Computed values

compound & symmetry & method & absorption threshold for vertical transitions at α = 1 μm⁻¹ [eV] & theoretical absorption onset relative to the band gap [eV] & absorption threshold for vertical transitions at α = 10 μm⁻¹ [eV] & 589 nm absorption coefficient due to k-conserving transitions [per μm] & ideal solar cell efficiency for a 0.5 μm thick absorber with direct absorption only [%] \\
\hline
Gd$_2$MoO$_6$ & C2/c & r²SCAN shifted to the HSE06 gap & 3.89 & 0.43 & 4.34 & 0.00 & 0.3 \\